Simulation summary

Zn3CdAl2P2N8 (space group P1) by r2SCAN+SOC → cell volume 172.9 Å³, number of atoms in the cell 16